Computed values

HgCdSTe (space group R3m), +2% biaxial strain in the (0001) plane by rev-vdW-DF2 (remark: without LO-TO splitting) → highest optical phonon frequency at Γ 244 1/cm